{"formula": "monoclinic BiHf8Zr7O32", "sg": "Cm", "xc": "DFT-r2SCAN", "unit cell volume [Å³]": 2198, "number of formula units Z": 4, "volume per atom [Å³]": 11.45}